Calculated properties

Formula, Space group, Case, Functional, Remark, Result
InZr4S8, "R-3m, no. 166", -, r2SCAN+rVV10, -, reflectance (450 nm) 40 %; reflectance (550 nm) 29 %; reflectance (633 nm) 25 %; reflectance (650 nm) 25 %
AgGa5Te8, "C2, no. 5", conduction-band electrons, HSE06 + spin-orbit coupling, -, highest power factor over relaxation time (300 K) 2.8 ×10¹⁰ W/(m K² s); highest power factor over relaxation time (600 K) 9.6 ×10¹⁰ W/(m K² s); highest power factor over relaxation time (900 K) 18 ×10¹⁰ W/(m K² s)
Ag2Zn(SCN)4, "C2/c, no. 15", -, DFT (r2SCAN), -, "electrons per atom (filled shells, Ag 4d) 9.9; band centre from the valence band top (filled shells, Ag 4d) -2.48 eV; electrons per atom (filled shells, Zn 3d) 9.9; band centre from the valence band top (filled shells, Zn 3d) -5.47 eV; electrons per atom (filled shells, C 2p) 2.1; band centre from the valence band top (filled shells, C 2p) -4.45 eV"
Mo (100) covered by Si2N2O (110), -, -, r2SCAN+rVV10, this method missed its lab check, static permittivity of the film's bulk crystal along the normal 5.92; electronic permittivity of the film's bulk crystal along the normal 3.20
ordered Cd0.2Zn0.8Te0.8Se0.2, "Imm2, no. 44", Hf_Cd, "the study of a defect (r2SCAN+rVV10, against HSE06's band edges)", -, "defect's formation energy in mid-gap, under the growth that favours it 2.23 eV; defect's formation energy in mid-gap on its cheapest site, under the growth that favours it 2.23 eV"
KCaBiBr6, "P-31c, no. 163", -, r2SCAN+rVV10, -, field gradient Vzz (K) 0.041 ×10²¹ V/m²; field gradient's asymmetry (K) 0.00; quadrupole coupling size (K) 0.059 MHz; highest NQR line (K) 0.030 MHz; field gradient Vzz (Ca) 0.177 ×10²¹ V/m²; field gradient's asymmetry (Ca) 0.00
ReSTe, P-6m2, -, r2SCAN+rVV10, -, lowest optical phonon at the zone centre (negative if imaginary) 23.74 cm⁻¹
Y2Rh5Al2Sn, "P4/mbm, no. 127", -, DFT (r2SCAN), -, states at Fermi level with spin-orbit coupling 0.15 per eV per atom
Ti3BeB4C, P-6m2, -, DFT (r2SCAN), -, shear modulus 251 GPa; Young's modulus 564 GPa
strontium zinc oxide, "Pnma, no. 62", -, "HSE06 with spin-orbit coupling where it matters, averaged at 300 K, over all directions", -, mean hole mass in HSE06 2.04 mₑ
Rb2Au2P2S6, "C2/m, no. 12", -, r2SCAN+rVV10, -, mean electron effective mass 0.35 electron masses
Y2Co14Ga3, R3m, -, DFT (r2SCAN), -, states at the Fermi level per eV per atom of its element (Y 4d) 0.46; states at the Fermi level per eV per atom of its element (Co 3d) 0.69; states at the Fermi level per eV per atom of its element (Ga 4s) 0.038; states at the Fermi level per eV per atom of its element (Ga 4p) 0.38
Zn3MnO4, "Pmmm, no. 47", -, HISS, -, calculated band gap 2.46 eV
C5H12F5N2P, "Cc, no. 9", -, r2SCAN+rVV10, -, mean electron effective mass 5.60 electron masses
RbNdTa2O6, "P21/c, no. 14", -, DFT (r2SCAN), 4f moments left out, largest atomic moment 0.40 μB; magnetisation 0.00 T; size of the spin polarisation at Fermi level 0.00 %; lead of parallel spins over the best other order -33 meV per magnetic atom
Gd3BiO3, "C2/m, no. 12", -, hybrid DFT (HSE06), -, calculated least direct gap 0.88 eV
BaCaPdO3, "C2/m, no. 12", -, DFT (r2SCAN), -, mean longitudinal polar phonon 46 meV
PdSnSeS2, "C2/m, no. 12", -, rVV10, -, bulk modulus 31 GPa
tetradymite-type Bi2Te2Se, -, N_Te, r2SCAN+rVV10 with HSE06 band edges, -, transition level above valence band (0/-1) 0.00 eV; transition level below conduction band (0/-1) 0.70 eV
tetragonal BaTiO3 (110) covered by ScAlN2 (110) [wurtzite (10-10)], -, -, r2SCAN+rVV10, -, work of separation 1.43 J/m²; shortest distance across 1.85 Å; interface dipole 0.773 eV
Li6PuO6, "R-3m, no. 166", -, DFT (r2SCAN), -, calculated least direct gap 0.92 eV
Li4OsH6, "R-3c, no. 167", -, Boltzmann equation in r2SCAN, -, "share of the lattice thermal conductivity that is tunnelling between modes at 300 K by the Boltzmann equation in r2SCAN 9.45 %; ratio of the best direction's lattice thermal conductivity to the worst's at 300 K by the Boltzmann equation in r2SCAN 1.44; lattice thermal conductivity in its worst direction at 300 K by the Boltzmann equation in r2SCAN 3.69 W/(m K); mean width of the phonons, as a share of their frequency, at 300 K by the Boltzmann equation in r2SCAN 5.96 %; mean lattice thermal conductivity in r2SCAN at 300 K 4.23 W/(m K)"
F-43m ZnSe(110) on I4/mmm OsAl2(001), -, -, r2SCAN+rVV10 with HSE06 band edges, -, valence offset (film less substrate) -0.69 eV; conduction offset (film less substrate) 0.62 eV
Sc3PdIn3Ge2, "P-62m, no. 189", -, DFT (r2SCAN), -, bulk modulus 92 GPa